Simulation summary

Calculations on BaCo₂P₂ (I4/mmm, no. 139) with PET-OMat-S (machine-learned potential) yield a cell volume V of 180.3 Å³ and a number of atoms in the cell of 10.

Calculations on NaLi₂KI₄ (I4̄2m, no. 121) with mBEEF yield a cell volume V of 661.2 Å³ and a number of formula units Z of 2.